DFT results

Ga5AlP3As3 (#8)
functional: PBEsol+D3
remark: doubtful: it includes the strain energy of another functional's geometry
mixing energy relative to Al2PAs and Ga2PAs in the R3m structure: 4.737 meV atom⁻¹